Simulation summary

[DFT-PBEsol] bct Si (I4/mmm): volume of the conventional unit cell = 170.1 Å³, number of atoms in the cell = 8
[DFT-PBEsol] YCo2Cu3 (Cmmm): unit cell volume = 164.0 Å³, number of formula units Z = 2
[DFT-r2SCAN] TbNiAl (P-62m): unit cell volume = 161.8 Å³, number of atoms in the cell = 9, volume per atom = 17.98 Å³
[DFT-HSE06] KCuO (Pnma): volume of the conventional unit cell = 255.1 Å³, number of atoms in the cell = 12